First-principles data

| formula | space group | case | method | result |
|---|---|---|---|---|
| LaPdP | P63/mmc | - | r2SCAN | occupation n_3p per P atom 3.8; band center ε_3p − EF of occupied P states -3.42 eV |
| TcGd6O12 | #148 | - | HSE06 | calculated VBM–CBM gap 1.62 eV |
| HfZr2B2 | C2/m | - | r2SCAN | V/N 16.9 Å³/atom |
| D022 Al3Nb (110) surface | - | - | r2SCAN+rVV10 | γ_surf 2.26 J m-2 |
| orthorhombic perovskite HfSrO3 | #62 | Hf antisite on the Sr site (HfSr) | r2SCAN with HSE06 band edges | ε(2+/1+) − Ev 5.14 eV; ε(1-/2-) − Ev 5.61 eV; Ec − ε(1-/2-) 0.25 eV |
| Zn7Sr2Si | #115 | - | r2SCAN | Im ε_inter at ħω = 3 eV 11; Im ε_inter at ħω = 5 eV 4.9 |
| Sn2Cd2AsP3 | #5 | - | r2SCAN+rVV10 | energy above the hull (EAH) 2 meV/atom; crystal binding energy relative to isolated atoms 3.08 eV/atom; density ρ 5.06 g/cm3; DFT+SOC formation energy -0.164 eV/atom |
| VCuAgO4 | #62 | at T = 300 K | r2SCAN | κL along a 1.7 W/(m K); phonon thermal conductivity along b 1.9 W/(m K); c-axis lattice thermal conductivity 1.4 W/(m K) |